First-principles data

ScNiIn2 in I4/mmm, no. 139 was studied in r2SCAN, where its unscreened plasma energy of free electrons equals 4.60 eV, its least unscreened plasma energy over polarisations equals 4.52 eV, its lowest plasmon equals 12.73 eV, its plasmonic quality −ε1/ε2 at 633 nm equals 0.26, its sunlight absorbed by an opaque piece equals 37 % and its daylight through a 10 nm film equals 22 %.
Within r2SCAN, FePdAu in I4mm, no. 107 is found to have a unscreened plasma energy of free electrons of 6.40 eV, a least unscreened plasma energy over polarisations of 6.24 eV, a plasmonic quality −ε1/ε2 at 633 nm of 0.44, a sunlight absorbed by an opaque piece of 32 %, a daylight through a 10 nm film of 26 % and a width of hyperbolic range of 0.00 eV.
Hf3Ru2Ag in P4/mmm was studied in r2SCAN, where its unscreened plasma energy of free electrons equals 4.00 eV, its least unscreened plasma energy over polarisations equals 3.12 eV, its lowest plasmon equals 12.67 eV, its sunlight absorbed by an opaque piece equals 46 %, its daylight through a 10 nm film equals 26 % and its width of hyperbolic range equals 0.00 eV.
Within r2SCAN, Pt3Cu2In in Cmmm, no. 65 is found to have a unscreened plasma energy of free electrons of 6.31 eV, a least unscreened plasma energy over polarisations of 5.97 eV, a plasmonic quality −ε1/ε2 at 633 nm of 0.26, a sunlight absorbed by an opaque piece of 36 %, a daylight through a 10 nm film of 26 % and a width of hyperbolic range of 0.00 eV.
Within r2SCAN, PtBiAs in P213, no. 198 is found to have a unscreened plasma energy of free electrons of 2.13 eV, a lowest plasmon of 17.61 eV, a sunlight absorbed by an opaque piece of 42 %, a daylight through a 10 nm film of 14 % and a mean interband ε2 from 800 to 2500 nm of 34.
MgPd9Bi2 in P4/mmm, no. 123 was studied in r2SCAN, where its unscreened plasma energy of free electrons equals 2.28 eV, its least unscreened plasma energy over polarisations equals 2.23 eV, its plasmonic quality −ε1/ε2 at 633 nm equals 0.09, its sunlight absorbed by an opaque piece equals 36 %, its daylight through a 10 nm film equals 13 % and its width of hyperbolic range equals 0.00 eV.
ZnAl6 in Cmcm, no. 63 was studied in r2SCAN, where its unscreened plasma energy of free electrons equals 8.28 eV, its least unscreened plasma energy over polarisations equals 7.38 eV, its lowest plasmon equals 15.40 eV, its plasmonic quality −ε1/ε2 at 633 nm equals 2.4, its sunlight absorbed by an opaque piece equals 9 % and its daylight through a 10 nm film equals 8 %.
Within r2SCAN, Er2Mo2C3 in C2/m is found to have a unscreened plasma energy of free electrons of 3.06 eV, a least unscreened plasma energy over polarisations of 2.41 eV, a lowest plasmon of 18.19 eV, a plasmonic quality −ε1/ε2 at 633 nm of 0.05, a sunlight absorbed by an opaque piece of 48 % and a daylight through a 10 nm film of 33 %.
Sr2Ga2Al3 in C2/m, no. 12 was studied in r2SCAN, where its unscreened plasma energy of free electrons equals 3.74 eV, its least unscreened plasma energy over polarisations equals 2.93 eV, its lowest plasmon equals 11.92 eV, its sunlight absorbed by an opaque piece equals 46 %, its daylight through a 10 nm film equals 21 % and its width of hyperbolic range equals 0.00 eV.
ordered Ba0.5Sr0.5MgBi2 in I4mm, no. 107 was studied in r2SCAN+rVV10, where its unscreened plasma energy of free electrons equals 3.80 eV, its least unscreened plasma energy over polarisations equals 0.26 eV, its lowest plasmon equals 1.68 eV, its width of clear window above plasmon equals 0.00 eV, its sunlight absorbed by an opaque piece equals 53 % and its daylight through a 10 nm film equals 51 %.
Ba2Zn2Ga3 in C2/m, no. 12 was studied in r2SCAN, where its unscreened plasma energy of free electrons equals 3.35 eV, its least unscreened plasma energy over polarisations equals 1.70 eV, its lowest plasmon equals 10.30 eV, its sunlight absorbed by an opaque piece equals 46 %, its daylight through a 10 nm film equals 30 % and its width of hyperbolic range equals 0.00 eV.
YBiS in P4/nmm, no. 129 was studied in r2SCAN+rVV10, where its unscreened plasma energy of free electrons equals 5.85 eV, its least unscreened plasma energy over polarisations equals 1.46 eV, its lowest plasmon equals 10.81 eV, its plasmonic quality −ε1/ε2 at 633 nm equals 0.92 and its sunlight absorbed by an opaque piece equals 42 %.